Computed values

## As4SiSnZn2 [I-42m], (101) surface plane, As termination above Zn, from the bulk band edges
r²SCAN results
surface IP: 4.94 eV

## Bi2Li8O10Pd [C2/m], (20-5) surface plane, Bi2Li8O10Pd termination above Bi2Li8O10Pd, from the bulk band edges
r²SCAN results
surface IP: 5.45 eV

## BaBi2OSr3 [I4mm], (107) surface plane, Bi termination above Ba, Sr, O (out of SrO) and Sr, from the bulk band edges
r2SCAN+rVV10 results
surface IP: 3.30 eV

## zinc(II) selenide [R3m], (11-20) surface plane, 8.0 Å film
PBEsol results
surface IP: 5.79 eV
experimental value: ZnSe (F-43m): surface ionisation energy 6.7 eV (approximate value)

## MgZnSi2As4 [I-4], (101) surface, ending in half a plane of As over Zn, from the bulk band edges
r²SCAN results
surface IP: 4.98 eV

## Ba2O2SeTeZn2 [P3m1], (10-10) surface plane, half a plane of Zn2O2 termination above BaTe, from the bulk band edges
HSE06 results
surface IP: 4.56 eV

## C40H26K2O8 [C2/c], (100) surface, ending in half a plane of KH over O, from the bulk band edges
r2SCAN+rVV10 results
surface IP: 4.43 eV

## rubidium tetraperoxotantalate [I-42m], (101) surface plane
r²SCAN results
surface IP: 3.82 eV

## tetragonal lanthanum oxide fluoride [P4/nmm], (100) surface plane, LaOF termination above LaOF, from the bulk band edges
r²SCAN results
surface IP: 5.02 eV

## Zn2Ge2AsP3 [C2], (11-1) surface, ending in ZnGeP2 over ZnGeAsP, from the bulk band edges
HSE06 results
surface IP: 5.51 eV

## SSe2Tl6 [C2/m], (20-1) surface plane
r2SCAN+rVV10 results
surface IP: 4.13 eV

## Ca2Hf3O8 [C2/m], (110) surface plane, O termination above O and Ca, from the bulk band edges
r²SCAN results
surface IP: 6.63 eV

## Bi2CoMnO6 [C2/c], (111) surface plane, O (out of Bi2O2) termination above Bi2O (out of Bi2O2) and O, from the bulk band edges
r2SCAN+U results
surface IP: 5.13 eV

## disodium tetratellurite [P-1], (010) surface plane
r²SCAN results
surface IP: 6.26 eV

## BaCr2La2O9Ti [Cmmm], (110) surface plane, BaO termination above CrO2, from the bulk band edges
r2SCAN+U results
surface IP: 2.82 eV

## ordered Cd0.2Zn0.8Se [I-4m2], (001) surface plane, half a plane of Zn termination above Se, Zn, Se, Zn, Se and Zn, from the bulk band edges
r²SCAN results
surface IP: 5.66 eV